Computed values

Mo2 Nb1 Si8 Zr1 [No. 38]; DFT-PBEsol; unit cell volume: 351.4 Å³; number of formula units Z: 2
Be1 F2 [No. 225]; PET-MAD-S 1.6 (machine-learned potential); unit cell volume: 92.61 Å³; number of formula units Z: 4
Al1 As1 Ga1 In3 Sb4 [No. 8]; PET-MAD-S 1.6 (machine-learned potential); unit cell volume: 620.9 Å³; number of formula units Z: 2
Mg3ZnGe2O8 [P-3m1]; r2SCAN+rVV10; unit cell volume: 152.2 Å³; number of atoms in the cell: 14; volume per atom: 10.87 Å³
B1 Lu1 O3 [No. 8]; DFT-r2SCAN; unit cell volume: 310.2 Å³; number of formula units Z: 6
CrIrO4 [I41md]; DFT-r2SCAN; unit cell volume (24 atoms): 243.4 Å³
K2VO(P2O7) [P4bm]; r2SCAN+U; unit cell volume: 371.5 Å³; number of formula units Z: 2
alpha-Sn [No. 227]; PET-OMat-S (machine-learned potential); unit cell volume: 294.6 Å³; number of atoms in the cell: 8
Ni6 Sc1 V1 [No. 194]; DFT-r2SCAN; unit cell volume: 185.0 Å³; number of formula units Z: 2; volume per atom: 11.56 Å³
Cd3 Ti4 [No. 139]; DFT-r2SCAN; unit cell volume (Z = 2): 258.9 Å³
Cu1 Ga2 Ru1 [No. 123]; MS1; unit cell volume: 52.94 Å³; number of formula units Z: 1
La1 O3 Sc1 [No. 148]; MACE-MPA-0 (machine-learned potential); unit cell volume (hexagonal axes, 30 atoms): 437.5 Å³
Al6 N1 P5 [No. 156]; DFT-HSE06; unit cell volume: 224.0 Å³; number of atoms in the cell: 12
I3 Na1 Pb1 [No. 221]; DFT-PBEsol; unit cell volume: 238.3 Å³; number of formula units Z: 1
Co3 Mn1 [No. 123]; DFT-PBEsol; unit cell volume (4 atoms): 44.23 Å³
NaLi(BF4)2 [C2/m]; DFT-PBE; unit cell volume (24 atoms): 296.2 Å³
Al4 Mo1 Ti1 [No. 22]; PET-OMat-S (machine-learned potential); unit cell volume: 382.5 Å³; number of formula units Z: 4; volume per atom: 15.94 Å³
In2 S3 [No. 70]; r2SCAN+rVV10; unit cell volume (80 atoms): 1811 Å³
CaLaPTe [R3m]; DFT-r2SCAN; unit cell volume (hexagonal axes, Z = 3): 362.0 Å³
Pb7 S8 Sn1 [No. 123]; DFT-PBEsol; unit cell volume (Z = 1): 408.1 Å³
C2 S1 U2 [No. 15]; DFT-r2SCAN; unit cell volume: 341.4 Å³; number of formula units Z: 4; volume per atom: 17.07 Å³
Hf2 S1 [No. 194]; PET-OMAD-S (machine-learned potential); unit cell volume: 113.3 Å³; number of formula units Z: 2
ordered SnTe0.5S0.5 [No. 26]; r2SCAN+rVV10; unit cell volume: 231.0 Å³; number of atoms in the cell: 8
LaO(OH) [P21]; r2SCAN+D4; unit cell volume: 105.2 Å³; number of formula units Z: 2
Pt3 Si2 Sr1 [No. 191]; DFT-PBEsol; unit cell volume: 104.2 Å³; number of formula units Z: 1; volume per atom: 17.37 Å³
Ta2Si3C5 [P3m1]; OFR2; unit cell volume (10 atoms): 119.4 Å³
Al1 Cu1 [No. 166]; PET-OMAD-S (machine-learned potential); unit cell volume (hexagonal axes, 6 atoms): 79.50 Å³
Co2 Ni8 Pt1 [No. 12]; PET-OMat-S (machine-learned potential); unit cell volume: 248.1 Å³; number of atoms in the cell: 22; volume per atom: 11.28 Å³
Co1 Cu2 Ni1 [No. 12]; MACE-MPA-0 (machine-learned potential); unit cell volume (Z = 2): 90.90 Å³
Ga4 O11 Y4 [No. 1]; DFT-r2SCAN; unit cell volume: 221.9 Å³; number of atoms in the cell: 19
Co3 Cu8 Ni1 [No. 164]; DFT-r2SCAN; unit cell volume (12 atoms): 134.9 Å³
Cd1 S3 Zr1 [No. 167]; PET-MAD-S 1.6 (machine-learned potential); unit cell volume (hexagonal axes): 671.7 Å³; number of atoms in the cell: 30